Computed values

## tetragonal Y2CdGe2 in P4/mbm
DFT-r2SCAN results
mean interband ε2 from 800 to 2500 nm: 20

## Hf4Zn2CN in P-3m1
DFT-r2SCAN results
mean interband ε2 from 800 to 2500 nm: 25

## orthorhombic TeSe in Pmmn
r²SCAN+rVV10 results
mean interband ε2 from 800 to 2500 nm: 9.1

## Sr2Ga7Si in P-4m2
DFT-r2SCAN results
mean interband ε2 from 800 to 2500 nm: 25

## ErPtGe in Pnma
DFT-r2SCAN results
mean interband ε2 from 800 to 2500 nm: 20

## monoclinic CoPt in C2/m
DFT-r2SCAN results
mean interband ε2 from 800 to 2500 nm: 49

## tetragonal Pt9In2Sb in P4/mmm
DFT-r2SCAN results
mean interband ε2 from 800 to 2500 nm: 31

## orthorhombic YZrRh in Pnma
DFT-r2SCAN results
mean interband ε2 from 800 to 2500 nm: 32